r2SCAN predicts that monoclinic ZrNb₃Mn₈ in Cm has a cohesive energy of 4.29 eV/atom, a states at Fermi level of 0.77 per eV per atom, an unenhanced Sommerfeld coefficient of 21.8 mJ/(mol K²) and a density of 7.39 g/cm³.

r2SCAN predicts that tetragonal LaRhAgSn₂ in P4/nmm has an energy above hull of 0.0 meV/atom, a cohesive energy of 4.43 eV/atom, a states at Fermi level of 0.46 per eV per atom, an unenhanced Sommerfeld coefficient of 5.40 mJ/(mol K²), a density of 8.41 g/cm³ and a formation energy with spin-orbit coupling of -0.681 eV/atom.

r2SCAN gives YNi2As2 in P4/nmm an energy above hull of 47 meV/atom, a cohesive energy of 4.68 eV/atom, a states at Fermi level of 0.33 per eV per atom, an unenhanced Sommerfeld coefficient of 3.95 mJ/(mol K²) and a density of 7.44 g/cm³.

r2SCAN+rVV10 predicts that rhombohedral Ag₃ThI₈ in R3̄m has an energy above hull of 28 meV/atom, a cohesive energy of 2.98 eV/atom, a states at Fermi level of 0.70 per eV per atom, an unenhanced Sommerfeld coefficient of 19.7 mJ/(mol K²), a density of 5.98 g/cm³ and a formation energy with spin-orbit coupling of -0.682 eV/atom.

PBEsol+DMFT gives the (001) facet of monoclinic VP₄ in C2/c (5.4 Å film) an electronic heat capacity coefficient γ of 12.185 mJ/(mol K²).

r2SCAN gives vanthoffite (Na₆Mg(SO₄)₄) a vibrational entropy (50 K) of 43 J/(mol K), a vibrational entropy (100 K) of 159 J/(mol K), a vibrational entropy (200 K) of 373 J/(mol K), a vibrational entropy (298 K) of 540 J/(mol K), a vibrational entropy (600 K) of 910 J/(mol K) and a vibrational entropy (1000 K) of 1223 J/(mol K).

r2SCAN+rVV10 predicts that rhombohedral AgNb₃VS₈ in R3m has an energy above hull of 46 meV/atom, a cohesive energy of 5.17 eV/atom, a states at Fermi level of 0.36 per eV per atom, an unenhanced Sommerfeld coefficient of 11.2 mJ/(mol K²) and a density of 4.77 g/cm³.

r2SCAN gives hexagonal Zr₃N₂S in P6₃/mmc an energy above hull of 77 meV/atom, a cohesive energy of 6.78 eV/atom, a states at Fermi level of 0.26 per eV per atom, an unenhanced Sommerfeld coefficient of 3.66 mJ/(mol K²) and a density of 6.68 g/cm³.